- Fm-3m CoSi2(110) on P-4m2 HgCdTe2(112) [zincblende (110)]: r2SCAN+rVV10 shortest interfacial contact distance 2.44 Å, dipole-induced potential shift at the interface 0.47 eV